First-principles data

r2SCAN+U run on KPu2SnCl8 in P2/m, no. 10 finished: calculated whole band gap of the insulating spin = 3.79 eV
r2SCAN+U run on GaCrSnO6 in P42nm, no. 102 finished: calculated whole band gap of the insulating spin = 1.75 eV